First-principles data

When Ni4Zr3Si4 (space group Immm) is calculated with r²SCAN, harmonic, the top of the phonon spectrum by r2SCAN is 414 cm⁻¹, the lowest phonon among the waves that double the cell (negative if imaginary) by r2SCAN is 88 cm⁻¹, the ratio of the lowest phonon gap's upper edge to its lower (1 if there is no gap) by r2SCAN is 1.03 and the harmonic heat capacity per volume at 298 K by r2SCAN is 2.58 MJ/(m³·K).
We ran r²SCAN, harmonic on TlTi2C MAX phase and found that its top of the phonon spectrum by r2SCAN is 639 cm⁻¹, its lowest phonon among the waves that double the cell (negative if imaginary) by r2SCAN is 32 cm⁻¹, its ratio of the lowest phonon gap's upper edge to its lower (1 if there is no gap) by r2SCAN is 1.04 and its harmonic heat capacity per volume at 298 K by r2SCAN is 2.21 MJ/(m³·K).
We ran r²SCAN, harmonic on Ni2Ti4O (space group Fd-3m) and found that its top of the phonon spectrum by r2SCAN is 480 cm⁻¹, its lowest phonon among the waves that double the cell (negative if imaginary) by r2SCAN is 86 cm⁻¹, its ratio of the lowest phonon gap's upper edge to its lower (1 if there is no gap) by r2SCAN is 1.32 and its harmonic heat capacity per volume at 298 K by r2SCAN is 2.831 MJ/(m³·K).
We ran r²SCAN, harmonic on Zn3Zr3O (space group Fd-3m) and found that its top of the phonon spectrum by r2SCAN is 445 cm⁻¹, its lowest phonon among the waves that double the cell (negative if imaginary) by r2SCAN is 61 cm⁻¹, its ratio of the lowest phonon gap's upper edge to its lower (1 if there is no gap) by r2SCAN is 1.73 and its harmonic heat capacity per volume at 298 K by r2SCAN is 2.423 MJ/(m³·K).
We ran r²SCAN, harmonic on keithconnite (Pd20Te7) and found that its top of the phonon spectrum by r2SCAN is 190 cm⁻¹, its lowest phonon among the waves that double the cell (negative if imaginary) by r2SCAN is 21 cm⁻¹, its ratio of the lowest phonon gap's upper edge to its lower (1 if there is no gap) by r2SCAN is 1, its root-mean-square displacement of Te along one axis at 0 K by r2SCAN is 0.0374 Å, its mean frequency of Te's vibrations by r2SCAN is 121 cm⁻¹ and its mean force constant of Te by r2SCAN is 125 N/m.